Calculated properties

crystal; space group; theory; result
KSb5S8; Pc, No. 7; HSE06; "cell volume V (Z = 4) 1562 Å³; volume per atom 27.90 Å³"
LaLuO3 (lanthanum lutetium oxide); R-3, No. 148; PBEsol; "cell volume V (hexagonal axes) 456.4 Å³; number of formula units Z 6; volume per atom 15.21 Å³"
hcp osmium; -; LDA; "cell volume V 27.32 Å³; number of atoms in the cell 2"
Mg7Se3Te4; R3m, No. 160; HISS; "cell volume V (hexagonal axes) 1270 Å³; number of atoms in the cell 42; volume per atom 30.25 Å³"
rhombohedral bismuth triiodide; R-3, No. 148; OFR2; "cell volume V (hexagonal axes) 1032 Å³; number of formula units Z 6"
Ge3S4Se2; P3m1; r2SCAN+rVV10; cell volume V (9 atoms) 187.7 Å³
BaIrO2; Cmcm, No. 63; r2SCAN; "cell volume V 275.9 Å³; number of formula units Z 4; volume per atom 17.24 Å³"
AgGeF3; P2_1/c, No. 14; r2SCAN; cell volume V (20 atoms) 343.2 Å³
Cr2TaNbC4; P2/m, No. 10; PBEsol; "cell volume V 77.92 Å³; number of atoms in the cell 8"
InGe2NbO8; I-4m2, No. 119; PBEsol; "cell volume V 274.6 Å³; number of atoms in the cell 24; volume per atom 11.44 Å³"
Zr3Nb2Ge3B; Cmc21; r2SCAN; cell volume V (36 atoms) 627.1 Å³
Rb3K2AgSb2; R-3m, No. 166; r2SCAN; cell volume V (hexagonal axes, Z = 3) 945.3 Å³
C12H10F13IN2S; P-1, No. 2; r2SCAN+rVV10; "cell volume V 865.0 Å³; number of atoms in the cell 78"
WPtCu; I4mm, No. 107; AM05; cell volume V (6 atoms) 83.48 Å³
Sc(N3)Cl2; P-1, No. 2; r2SCAN+rVV10; "cell volume V 112.1 Å³; number of formula units Z 1; volume per atom 18.68 Å³"
Zr4C2AsO; R-3m, No. 166; SG4; "cell volume V (hexagonal axes) 338.3 Å³; number of atoms in the cell 24; volume per atom 14.09 Å³"